{"formula": "orthorhombic C1 O5 Y2", "sg": "Cmcm, #63", "xc": "r2SCAN meta-GGA", "hydrogenic donor binding energy [meV]": 192.99, "orbit radius of a donor electron in the hydrogenic model [angstrom]": 3.4, "static permittivity εs in the screened Coulomb potential of a point charge": 12.1}